compound	space group	case	observed	method	compression modulus [GPa]
LiGaS$_2$ (lithium gallium disulfide)	P$\bar{3}$m1, trigonal	-	-	PET-OMAD-S (machine-learned potential)	66
ZnTe (zinc telluride)	-	-	bulk modulus = 51 GPa (cubic ZnS type, mean cation polyhedral modulus, equals crystal's by symmetry)	PBEsol	52
YScTa$_2$O$_8$	P2, monoclinic	-	-	PBEsol	133
Ba$_5$(O$_2$)$_4$(OH)$_2$	P1, triclinic	-	-	r2SCAN	59
AuSn$_3$	Pm$\bar{3}$m, cubic	-	-	PBEsol	71
MgSnN$_2$ (magnesium tin nitride)	P3m1, trigonal	lattice fixed to that of MgGeN$_2$	-	PET-OMat-S+D3(BJ) (machine-learned potential)	231
LiGeBO4	I-4	-	-	r2SCAN+rVV10	101
TaRuRhTi	P4mm, tetragonal	-	-	PBEsol	244
NaIn	Fd-3m	-	-	r2SCAN	28
zinc-blende beryllium selenide	F$\bar{4}$3m, cubic	-	bulk modulus = 92 GPa (zincblende)	PBE	76
LuPd$_2$Sn	Fm$\bar{3}$m, cubic	-	-	PBE	114
Ag	Fm-3m	-	bulk modulus = 100 GPa (approximate value)	PBEsol	118